Simulation summary

[r²SCAN+rVV10 and r²SCAN] MgCdSe2 [Pmc21]: most intense Raman peak = 80 cm⁻¹, area fraction of the most intense Raman line in per cent = 29, Raman scattering efficiency S of the strongest mode = 99 ×10⁻⁹ per cm per sr, differential Raman cross section per unit volume summed over all lines = 340 ×10⁻⁹ per cm per sr, directionally averaged high-frequency permittivity = 5.12
[HSE06] C14 CrBe2: electronic contribution to the dielectric constant = 20.6, refr. index = 4.54, birefringence = 0.236, below-bandgap Fresnel reflectance = 0.408, electronic contribution to the polarizability = 5.89 Å³ per formula unit
[r²SCAN+rVV10] Na3CePa2Te6 [C2/m]: electron occupation of the 5s subshell per tellurium atom = 1.7, E_F-referenced center of mass of the occupied Te 5s partial DOS = -11.64 eV, electron occupation of the 5p subshell per tellurium atom = 4.6, E_F-referenced center of mass of the occupied Te 5p partial DOS = -3.26 eV
[AM05] SrMoS4 [I41/amd], (001)-plane biaxial strain: +3%: calculated energy band gap = 1.2 eV
[r²SCAN] Sc3NiZn2 [P-3m1], pressurized to 6 GPa: a = 4.533 Å, c-axis lattice parameter = 5.572 Å, crystal density = 5.432 g/cm3, average nearest-neighbor distance = 2.757 Å, smallest first-neighbour distance of zinc = 2.759 Å, longest center-to-vertex distance in the Zn coordination polyhedron = 3.242 Å
[RPA@r²SCAN] NiIn2 [Fm-3m]: ΔH_f = -0.2 eV/atom
[PBEsol] NaLi2AlF6 [R-3]: frequency of the lowest Γ-point optical mode (negative values denote imaginary frequencies) = 125.2 cm⁻¹, average ε_∞ = 1.951, long-wavelength index of refraction (isotropic average) = 1.397, Δn (n_e − n_o) = 0.008
[r²SCAN] Sc2TiC2 [C2/c], in the Sc2VC2 lattice: DOS within ~0.2 eV of E_F = 0.453 states/eV per atom
[r²SCAN] BaPt2ZnGa [I-4m2]: reflectance dip wavelength = 440 nm, reflectance R(λ_dip) = 45 %
[HSE06] MgBePH [P3m1]: frequency of the lowest Γ-point optical mode (negative values denote imaginary frequencies) = 166.8 cm⁻¹
[r²SCAN] Ga3Al3P2Sb4 [Cm]: hole effective mass (harmonic mean over directions) = 0.175 m_e
[PET-OMAD-S (machine-learned potential)] InAl5As3Sb3 [P3m1]: elastic stiffness c44 = 25.36 GPa, Poisson's ratio (Hill) = 0.276, Vickers hardness predicted by an empirical model = 4.366 GPa, polycrystalline P-wave velocity = 4.647 km/s, polycrystalline transverse sound velocity = 2.584 km/s, Debye temperature Θ_D from the average sound velocity = 286.2 K
[r²SCAN] VRhAu [Cmcm]: EFG V_zz (V) = -2.74 ×10²¹ V/m², electric field gradient asymmetry η at the vanadium nucleus = 0.04, absolute value of the nuclear quadrupole coupling constant of vanadium = 3.45 MHz, highest V NQR frequency = 0.739 MHz, EFG V_zz (Rh) = 6.33 ×10²¹ V/m², electric field gradient asymmetry η at the rhodium nucleus = 0.39
[r²SCAN+rVV10] Zn(0001) on Ta-ended Ta2AlC(0001) (211 MAX structure): reversible work per unit area to separate the interface into two free surfaces = 3.34 J/m^2, adhesion work (no more than twice the surface energy of the metal) = 1.15 J/m^2, angle of contact = 0 deg, interface distance d_int = 2.11 Å
[r²SCAN] Ti2NiPd6 [Fmmm]: avg. Im ε_inter for λ from 800 to 2500 nm = 43
[r²SCAN] Rb2PbU3O12 [R-3m]: electron occupation of the 4p subshell per rubidium atom = 6.0, normalized first moment of the occupied Rb 4p projected density of states about the VBM = -9.70 eV, electron occupation of the 6s subshell per lead atom = 1.0, normalized first moment of the occupied Pb 6s projected density of states about the VBM = -6.97 eV, electron occupation of the 6p subshell per lead atom = 0.8, normalized first moment of the occupied Pb 6p projected density of states about the VBM = -3.55 eV
[r²SCAN] ScAu5 [P-62m]: ΔH_f = -0.4 eV/atom
[r²SCAN] LuMn2Sb2 [P-3m1]: frequency of the lowest Γ-point optical mode (negative values denote imaginary frequencies) = 82.57 cm⁻¹
[r²SCAN, against HSE06's band edges] Pr3ErO6 [R-3], interstitial H (remark: 4f levels left out): donor transition level below the conduction band minimum = 2.10 eV, depth ΔE of the deepest defect level from the closer of E_c and E_v = 2.10 eV, acceptor ionisation energy (E_A − E_V) = 3.33 eV, ΔE_form(H_i, q = +1, E_F = E_VBM) for a H2 gas reservoir = -1.83 eV
[r²SCAN+rVV10] NiPd3Sb12 [R-3], recoil-free γ-ray resonance absorption by antimony-121: ⟨δ⟩ relative to InSb = -1.60 mm/s
[r²SCAN+rVV10] BaLaYSnOS [P4/nmm]: crystal density = 5.48 g/cm3, cohesive energy per atom = 5.61 eV/atom, Fermi-level density of states = 0.115 per eV per atom
[r²SCAN] Y5CS4 [I4/mmm]: lightness in the CIE L*a*b* color space = 62, CIELAB a* = -1, CIELAB b* (+ yellow, − blue) = 19, CIELAB chroma = 19
[r²SCAN+SOC] BaYIn2 [P4/mmm], La substituting for Ba, 1 in 8: energy of substitution = 0.1 eV
[r²SCAN] Sc2PdCu2 [P4/mbm]: lightness in the CIE L*a*b* color space = 73, CIELAB a* = 13, CIELAB b* (+ yellow, − blue) = 4, CIELAB chroma = 14